According to GW (G0W0@PBEsol), HfSe2Br2 (C2/m, monoclinic) has a theoretical energy band gap of 2.38 eV.

According to r²SCAN shifted to the HSE06 gap, Li2TlAsS4 (I-42m) has a theoretical absorption onset energy minus bandgap of 0.21 eV, a photon energy at which the direct absorption coefficient reaches 10 μm⁻¹ of 3.75 eV, a direct absorption coefficient at 589 nm of 0.00 per μm and an ideal solar conversion efficiency of a 0.5 micron thick PV cell without phonon-assisted absorption of 11.9 %.

At the DFT (r2SCAN) level, Na2CrPuSe4 (P2/m, monoclinic) shows a bandgap calculated with spin–orbit coupling (SOC) of 0.00 eV.

According to WC, Ta5WCo4 (P4/mmm, tetragonal) (remark: doubtful: it includes the strain energy of another functional's geometry) has an E_form of -0.09 eV per atom.

At the DFT (r2SCAN) level, Rb3LaPm2O6 (C2/m) shows an effective mass of holes at 17° to the a-axis of 2.5 m₀, a hole effective mass along b of 4.3 m₀ and a hole eff. mass (17° from ab-plane normal) of 12 m₀.

At the DFT (r2SCAN) level, ZrNi9Al2 (P4/mmm, tetragonal) (remark: metallic, and in good metals electrons carry most of the heat) shows a ratio of bulk to shear moduli (K/G) of 2.09, a longitudinal wave velocity of 6.32 km s⁻¹, a vt of 3.41 km s⁻¹, a vm of 3.81 km s⁻¹, a θD of 502 K and a κph,min of 1.4 W/m·K.

At the DFT (r2SCAN) level, CaY2AgAu2Al3 (Amm2) shows a width of the hyperbolic region of 0.00 eV and an interband ε2 averaged over 800–2500 nm of 30.

According to r²SCAN+U+rVV10, LiSrMnCl6 (C2, monoclinic) has a magnetic ordering (Curie) temperature of 9.5 K, a mean-field ordering temperature of 13 K, a Weiss constant θ of 13 K, a width of the magnon spectrum of 2.9 meV, a spin wave stiffness parameter Dsw of 11 meV Å² and an Aex of 0.08 pJ/m.

At the r²SCAN+DMFT at 600 K with a fixed double counting level, 1T-vanadium disulfide shows a proportion of states on the magnetic ions at the poorer edge of the DMFT band gap, defined as 0 if the gap is absent or set by a broad band of 0.00 %.

At the r²SCAN+D3(BJ)-ATM level, CaCdHf2O6 (Imm2, orthorhombic) (remark: doubtful: it includes the strain energy of another functional's geometry) shows an E_form of -3.22 eV per atom.

According to DFT (r2SCAN), Ba2ZnRhO6 (Fm-3m, cubic) has a Rh–O nearest-neighbor distance of 1.94 angstrom, a Zn–O nearest-neighbor distance of 2.09 angstrom and a Ba–O nearest-neighbor distance of 2.85 angstrom.

At the DFT (r2SCAN) level, BaBe2(PO4)2 (P-3m1, trigonal) shows an E_form of -2.92 eV per atom.

At the DFT (r2SCAN) level, lithium hexafluororhodate(IV) (P4_2/mnm, tetragonal) shows a mass density of 3.99 g cm⁻³.

At the DFT (LDA) level, the (111) Sc6In2O surface (Fm-3m, cubic) (10.3 Å thick layer) shows a D(E) averaged from about 0.2 eV below to about 0.2 eV above EF of 1.333 states/eV per atom.

At the hybrid DFT (HSE06) level, Mg2ScN2H (R3m, rhombohedral) shows a theoretical minimum vertical gap between the valence and conduction bands of 3.70 eV.

According to EAM (force field), Fe8Pt4NiPd (Amm2, orthorhombic) (remark: doubtful: it relaxed to a cell whose proportions differ from the given one's by over 8%) has a GH of 53.09 GPa, a Young's modulus (Voigt–Reuss–Hill average) of 145.6 GPa, a highest phonon frequency at q = 0 for the cell used in the calculation of 323.4 1/cm, a ΔH_mix relative to Fe4Pt2Ni (I4mm) and Fe4Pt2Pd (I4mm) of 12.02 meV atom⁻¹, a VRH Poisson's ratio of 0.371 and a vL (polycrystal) of 4.405 km s⁻¹.